DFT results

beta-Mn2V2O7 by PBEsol+U → volume of the conventional unit cell (22 atoms) 277.1 Å³
MgZnS2 (Pnma) by r2SCAN+D3(BJ)-ATM → cell volume 314.9 Å³, number of formula units Z 4, volume per atom 19.68 Å³
hexagonal Co2RuNi (P-6m2, no. 187) by MACE-MPA-0 (machine-learned potential) (remark: not the ground state) → unit cell volume (Z = 1) 47.30 Å³, volume per atom 11.83 Å³
trigonal ordered CdSe0.5Te0.5 (P3m1, no. 156) by PBE+D3(BJ) → cell volume 127.4 Å³, number of atoms in the cell 4
tetragonal Lu3ScNi2Ga2 (I4mm, no. 107) by DFT (PBEsol) → cell volume (16 atoms) 293.4 Å³, volume per atom 18.34 Å³
CsCl-type LaIn (Pm-3m) by vdW-DF3-opt2 → unit cell volume (2 atoms) 60.34 Å³
orthorhombic SrPdSiGe2 (Fmm2, no. 42) by SevenNet-0 (machine-learned potential) → unit cell volume 405.3 Å³, number of formula units Z 4
tetragonal Cs2AgPbBrCl5 (I4, no. 79) by HSE06 hybrid DFT → unit cell volume (Z = 2) 643.0 Å³
orthorhombic Cs2TeS2 (Cmc2_1, no. 36) by HSE06 hybrid DFT → cell volume V (20 atoms) 760.3 Å³, volume per atom 38.01 Å³
orthorhombic Zr3Pd4P4 (Immm, no. 71) by r2SCAN meta-GGA → volume of the unit cell (Z = 2) 352.0 Å³, volume per atom 16.00 Å³
tetragonal VRu (P4/nmm, no. 129) by DFT-LDA → unit-cell volume 51.91 Å³, number of atoms in the cell 4
tetragonal Ba2InAs2F (I-42d, no. 122) by r2SCAN+rVV10 → volume of the conventional unit cell 682.3 Å³, number of formula units Z 4
PuIn (P4/mmm) by r2SCAN meta-GGA → volume of the unit cell 51.94 Å³, number of atoms in the cell 2
orthorhombic CrOCl (Pmmn, no. 59) by optB88-vdW → volume of the unit cell 95.16 Å³, number of formula units Z 2
rhombohedral LiFe6Ge4 (R-3m, no. 166) by PET-OMat-S (machine-learned potential) → volume of the conventional unit cell (hexagonal axes, Z = 3) 426.7 Å³
trigonal Zn3SiS2F6 (P-3m1, no. 164) by SevenNet-l3i5+D3(BJ) (machine-learned potential) → cell volume V (12 atoms) 199.4 Å³, volume per atom 16.62 Å³
cubic CuTeSe (P2_13, no. 198) by DFT (PBEsol) → cell volume V 247.7 Å³, number of formula units Z 4
zinc-blende HgSe (F-43m) by PET-OMAD-S (machine-learned potential) → volume of the conventional unit cell 230.7 Å³, number of formula units Z 4, volume per atom 28.84 Å³
CaCu5-type YCu5 by DFT (PBE) → unit cell volume (6 atoms) 90.18 Å³
alpha-Mg2C3 by optB88-vdW → cell volume V 125.7 Å³, number of formula units Z 2
ScAsSe (Pnma) by r2SCAN meta-GGA → unit-cell volume (Z = 4) 237.6 Å³, volume per atom 19.80 Å³
rhombohedral CaCu2Si (R-3m, no. 166) by r2SCAN meta-GGA → unit cell volume (hexagonal axes, 12 atoms) 214.2 Å³, volume per atom 17.85 Å³
orthorhombic ordered LaSb0.25As0.75 (Pmmm, no. 47) by r2SCAN+rVV10 → cell volume V 246.3 Å³, number of atoms in the cell 8
cubic TiMnRuAl (F-43m, no. 216) by DFT (PBEsol) → unit cell volume 213.1 Å³, number of atoms in the cell 16
orthorhombic WTiO4 (Pmma, no. 51) by PET-MAD-S 1.6 (machine-learned potential) → volume of the unit cell (12 atoms) 135.4 Å³
tetragonal Pt2CuAl (I4/mmm, no. 139) by PET-OMAD-S (machine-learned potential) → conventional cell volume 108.8 Å³, number of atoms in the cell 8
tetragonal Y4Ga2N (I4/mmm, no. 139) by r2SCAN meta-GGA → unit cell volume 326.2 Å³, number of formula units Z 2
monoclinic Ga3Se2S (Cm, no. 8) by PBE+D3(BJ) → unit cell volume 562.4 Å³, number of formula units Z 4
tetragonal ordered Pd2Ge0.5Si0.5 (P4/mmm, no. 123) by MS0 → volume of the conventional unit cell 93.34 Å³, number of atoms in the cell 6, volume per atom 15.56 Å³
triclinic Cs2Ag2HfSe3S (P1, no. 1) by DFT (PBEsol) → volume of the conventional unit cell (Z = 1) 268.1 Å³
orthorhombic Ge2SiO6 (Ibam, no. 72) by r2SCAN meta-GGA → volume of the conventional unit cell (36 atoms) 542.2 Å³
NaNbS2 (P63/mmc) by r2SCAN meta-GGA → unit-cell volume 143.2 Å³, number of atoms in the cell 8